DFT results

ScAgAu2Zn2 (space group P-3m1) by DFT (r2SCAN) => interband imaginary permittivity ε″ at 3 eV 8.3, interband imaginary permittivity ε″ at 5 eV 6.0
pyrite-type PdAs$_2$ by DFT (r2SCAN) => interband imaginary permittivity ε″ at 0.5 eV 8.7, interband imaginary permittivity ε″ at 0.75 eV 33, interband imaginary permittivity ε″ at 1 eV 27, interband imaginary permittivity ε″ at 1.25 eV 37, interband imaginary permittivity ε″ at 1.5 eV 30, interband imaginary permittivity ε″ at 2 eV 33
orthorhombic ZrNi$_5$Si$_2$ (space group #71) by DFT (r2SCAN) => interband imaginary permittivity ε″ at 3 eV 11, interband imaginary permittivity ε″ at 5 eV 8.5
orthorhombic SrPd$_5$P$_2$ (space group #71) by DFT (r2SCAN) => interband imaginary permittivity ε″ at 0.5 eV 64, interband imaginary permittivity ε″ at 0.75 eV 37, interband imaginary permittivity ε″ at 1 eV 21, interband imaginary permittivity ε″ at 1.25 eV 15, interband imaginary permittivity ε″ at 1.5 eV 13, interband imaginary permittivity ε″ at 2 eV 13
cubic CaLa$_3$Sb$_4$ (space group #221) by r2SCAN+rVV10 => interband imaginary permittivity ε″ at 3 eV 11, interband imaginary permittivity ε″ at 5 eV 8.3
tetragonal CaScHfPt$_2$ (space group #119) by DFT (r2SCAN) => interband imaginary permittivity ε″ at 0.5 eV 60, interband imaginary permittivity ε″ at 0.75 eV 36, interband imaginary permittivity ε″ at 1 eV 21, interband imaginary permittivity ε″ at 1.25 eV 14, interband imaginary permittivity ε″ at 1.5 eV 15, interband imaginary permittivity ε″ at 2 eV 12
monoclinic Mg$_2$Sb (space group #12) by DFT (r2SCAN) => interband imaginary permittivity ε″ at 3 eV 17, interband imaginary permittivity ε″ at 5 eV 6.2
tetragonal CaLa$_3$Ag$_4$ (space group #123) by DFT (r2SCAN) => interband imaginary permittivity ε″ at 0.5 eV 64, interband imaginary permittivity ε″ at 0.75 eV 38, interband imaginary permittivity ε″ at 1 eV 30, interband imaginary permittivity ε″ at 1.25 eV 16, interband imaginary permittivity ε″ at 1.5 eV 12, interband imaginary permittivity ε″ at 2 eV 11
tetragonal Cu$_3$Au$_{12}$In (space group #123) by DFT (r2SCAN) => interband imaginary permittivity ε″ at 3 eV 9.6, interband imaginary permittivity ε″ at 5 eV 5.0
Sc2ZrNi4Ge2Si2 (space group Immm) by DFT (r2SCAN) => interband imaginary permittivity ε″ at 0.5 eV 37, interband imaginary permittivity ε″ at 0.75 eV 27, interband imaginary permittivity ε″ at 1 eV 32, interband imaginary permittivity ε″ at 1.25 eV 29, interband imaginary permittivity ε″ at 1.5 eV 23, interband imaginary permittivity ε″ at 2 eV 20
Ba2SnGe (space group P21/m) by DFT (r2SCAN) => interband imaginary permittivity ε″ at 0.5 eV 15, interband imaginary permittivity ε″ at 0.75 eV 17, interband imaginary permittivity ε″ at 1 eV 7.1, interband imaginary permittivity ε″ at 1.25 eV 5.1, interband imaginary permittivity ε″ at 1.5 eV 6.3, interband imaginary permittivity ε″ at 2 eV 15
tetragonal HfIr$_2$Cu (space group #123) by DFT (r2SCAN) => interband imaginary permittivity ε″ at 3 eV 24, interband imaginary permittivity ε″ at 5 eV 12
cubic V$_3$GaN (space group #221) by DFT (r2SCAN) => interband imaginary permittivity ε″ at 3 eV 17, interband imaginary permittivity ε″ at 5 eV 9.2
monoclinic SrAu$_{11}$Ge (space group #12) by DFT (r2SCAN) => interband imaginary permittivity ε″ at 3 eV 9.0, interband imaginary permittivity ε″ at 5 eV 5.2
Cu4AgAu3 (space group I4/mmm) by DFT (r2SCAN) => interband imaginary permittivity ε″ at 0.5 eV 40, interband imaginary permittivity ε″ at 0.75 eV 12, interband imaginary permittivity ε″ at 1 eV 4.6, interband imaginary permittivity ε″ at 1.25 eV 2.5, interband imaginary permittivity ε″ at 1.5 eV 1.6, interband imaginary permittivity ε″ at 2 eV 6.0
Ba2Ru2Si2C (space group C2/m) by DFT (r2SCAN) => interband imaginary permittivity ε″ at 0.5 eV 15, interband imaginary permittivity ε″ at 0.75 eV 19, interband imaginary permittivity ε″ at 1 eV 15, interband imaginary permittivity ε″ at 1.25 eV 11, interband imaginary permittivity ε″ at 1.5 eV 12, interband imaginary permittivity ε″ at 2 eV 11
cubic Ta$_2$NbRu (space group #225) by DFT (r2SCAN) => interband imaginary permittivity ε″ at 0.5 eV 62, interband imaginary permittivity ε″ at 0.75 eV 66, interband imaginary permittivity ε″ at 1 eV 61, interband imaginary permittivity ε″ at 1.25 eV 54, interband imaginary permittivity ε″ at 1.5 eV 41, interband imaginary permittivity ε″ at 2 eV 27
tetragonal Ba$_2$Au$_3$ZnSb$_4$ (space group #115) by r2SCAN+rVV10 => interband imaginary permittivity ε″ at 3 eV 15, interband imaginary permittivity ε″ at 5 eV 7.0
Y4AuSeS2 (space group P2/m) by DFT (r2SCAN) => interband imaginary permittivity ε″ at 0.5 eV 38, interband imaginary permittivity ε″ at 0.75 eV 30, interband imaginary permittivity ε″ at 1 eV 26, interband imaginary permittivity ε″ at 1.25 eV 17, interband imaginary permittivity ε″ at 1.5 eV 13, interband imaginary permittivity ε″ at 2 eV 9.4
Ca2PdPt3Ge4 (space group P-4m2) by DFT (r2SCAN) => interband imaginary permittivity ε″ at 3 eV 6.2, interband imaginary permittivity ε″ at 5 eV 6.4
orthorhombic SrPdCuAl$_5$ (space group #44) by DFT (r2SCAN) => interband imaginary permittivity ε″ at 3 eV 16, interband imaginary permittivity ε″ at 5 eV 4.9
Nb2VIn (space group P4/mmm) by DFT (r2SCAN) => interband imaginary permittivity ε″ at 0.5 eV 41, interband imaginary permittivity ε″ at 0.75 eV 34, interband imaginary permittivity ε″ at 1 eV 32, interband imaginary permittivity ε″ at 1.25 eV 35, interband imaginary permittivity ε″ at 1.5 eV 35, interband imaginary permittivity ε″ at 2 eV 29
orthorhombic Ta$_3$Mo$_5$ (space group #71) by DFT (r2SCAN) => interband imaginary permittivity ε″ at 0.5 eV 40, interband imaginary permittivity ε″ at 0.75 eV 45, interband imaginary permittivity ε″ at 1 eV 38, interband imaginary permittivity ε″ at 1.25 eV 34, interband imaginary permittivity ε″ at 1.5 eV 33, interband imaginary permittivity ε″ at 2 eV 25
monoclinic La$_3$CSe$_2$ (space group #15) by r2SCAN+rVV10 => interband imaginary permittivity ε″ at 0.5 eV 10, interband imaginary permittivity ε″ at 0.75 eV 2.1, interband imaginary permittivity ε″ at 1 eV 1.2, interband imaginary permittivity ε″ at 1.25 eV 1.6, interband imaginary permittivity ε″ at 1.5 eV 2.4, interband imaginary permittivity ε″ at 2 eV 5.4
orthorhombic Hf$_3$Zn$_{11}$ (space group #71) by DFT (r2SCAN) => interband imaginary permittivity ε″ at 3 eV 13, interband imaginary permittivity ε″ at 5 eV 12
trigonal ordered Ta$_{1.5}$Nb$_{0.5}$InC (space group #156) by DFT (r2SCAN) => interband imaginary permittivity ε″ at 0.5 eV 22, interband imaginary permittivity ε″ at 0.75 eV 24, interband imaginary permittivity ε″ at 1 eV 34, interband imaginary permittivity ε″ at 1.25 eV 28, interband imaginary permittivity ε″ at 1.5 eV 16, interband imaginary permittivity ε″ at 2 eV 15
hexagonal SrPt$_3$Cu$_2$ (space group #191) by DFT (r2SCAN) => interband imaginary permittivity ε″ at 0.5 eV 26, interband imaginary permittivity ε″ at 0.75 eV 21, interband imaginary permittivity ε″ at 1 eV 23, interband imaginary permittivity ε″ at 1.25 eV 44, interband imaginary permittivity ε″ at 1.5 eV 37, interband imaginary permittivity ε″ at 2 eV 25
tetragonal NbCo$_2$B$_2$ (space group #139) by DFT (r2SCAN) => interband imaginary permittivity ε″ at 0.5 eV 67, interband imaginary permittivity ε″ at 0.75 eV 31, interband imaginary permittivity ε″ at 1 eV 26, interband imaginary permittivity ε″ at 1.25 eV 29, interband imaginary permittivity ε″ at 1.5 eV 26, interband imaginary permittivity ε″ at 2 eV 21
Ba2ZnBi3 (space group Pmm2) by r2SCAN+rVV10 => interband imaginary permittivity ε″ at 3 eV 12, interband imaginary permittivity ε″ at 5 eV 6.8
monoclinic ordered W$_{0.5}$Mo$_{0.5}$Rh$_2$ (space group #12) by DFT (r2SCAN) => interband imaginary permittivity ε″ at 0.5 eV 62, interband imaginary permittivity ε″ at 0.75 eV 56, interband imaginary permittivity ε″ at 1 eV 54, interband imaginary permittivity ε″ at 1.25 eV 50, interband imaginary permittivity ε″ at 1.5 eV 47, interband imaginary permittivity ε″ at 2 eV 42
hexagonal CeIr$_3$B$_2$ (space group #191) by DFT (r2SCAN) => interband imaginary permittivity ε″ at 3 eV 18, interband imaginary permittivity ε″ at 5 eV 9.5
Pt6InSn (space group P4/mmm) by DFT (r2SCAN) => interband imaginary permittivity ε″ at 0.5 eV 13, interband imaginary permittivity ε″ at 0.75 eV 25, interband imaginary permittivity ε″ at 1 eV 33, interband imaginary permittivity ε″ at 1.25 eV 31, interband imaginary permittivity ε″ at 1.5 eV 44, interband imaginary permittivity ε″ at 2 eV 41